- MgSO<sub>4</sub> (F-43m): r2SCAN + SOC valence spin splitting 0.00 meV, conduction spin splitting 0.00 meV
- Ti2Co3Ga (R-3m), on the lattice of Sc2Co3Ga: PBEsol density of states within about 0.2 eV of the Fermi level 1.072 states/eV per atom
- huntite-type YGa<sub>3</sub>B<sub>4</sub>O<sub>12</sub>, (10-11) surface, O-terminated, with O and B beneath, from the bulk band edges: HSE06 surface electron affinity 1.74 eV
- theta-Al<sub>2</sub>O<sub>3</sub>, Mg<sub>Al</sub>–V<sub>O</sub> pair: HSE06 net spin moment (charge +1) 0 μB, net spin moment (charge -1) 0 μB
- NbTaSrBa<sub>3</sub>O<sub>9</sub> (P3m1), +3% (0001) biaxial strain, out-of-plane dimension fixed: r2SCAN energy relative to the unstrained cell 21.65 meV/atom, mean in-plane stress, positive in tension 7.250 GPa
- Sr4MnRuO8 (Cmmm): r2SCAN+U hole mass (along a) 0.34 m_e, hole mass (along c) 0.34 m_e
- BaMg2O3 (Cmc21): r2SCAN computed least direct gap 4.32 eV
- SrBa<sub>2</sub> (P-3m1): r2SCAN shear modulus 6.4 GPa, Young's modulus 15.5 GPa, Poisson ratio 0.22, density 3.19 g/cm³, hydrostatic bulk modulus 9.2 GPa, universal anisotropy index 1.5
- Au<sub>5</sub>Nb (Cmmm), -2.4% strain along [001], no Poisson relaxation: MACE-MPA-0 (machine-learned potential) (remark: doubtful: it relaxed to a cell whose proportions differ from the given one's by over 8%) lowest optical phonon at the zone centre (negative if imaginary) 61.65 cm⁻¹
- Ti<sub>5</sub>Zr (C2/c): r2SCAN resistivity times mean free path along worst axis 22.8 ×10⁻¹⁶ Ω m², spin polarisation of current -1 %
- MoSi2-type CuHf<sub>2</sub>: PBE0 energy of formation -0.14 eV per atom
- Pd<sub>3</sub>Fe (R-3m): r2SCAN site moments (Fe) 3.31 μB [experimental value: Pd3Fe (Cu3Au type, Pm-3m): ordered moment = 2.7 μB (for Fe)]